Computed values

At the r²SCAN+rVV10 shifted to the HSE06 gap level, PbHgIn2I4 (C2/m) shows a principal refractive index at 589 nm (axis inclined 30° to c) of 3.16, a n(589 nm) at 51° from the a axis of 3.35 and a b-axis refractive index at 589 nm of 4.05.
At the r2SCAN meta-GGA level, Ta2NbMo3 (P4/mmm) shows a number of electrons in occupied 5d states per Ta atom of 3.9, a band center ε_5d − E_F of occupied Ta states of -2.07 eV, a number of electrons in occupied 4d states per Nb atom of 4.2, a band center ε_4d − E_F of occupied Nb states of -2.04 eV, a number of electrons in occupied 4d states per Mo atom of 5.3 and a band center ε_4d − E_F of occupied Mo states of -1.98 eV.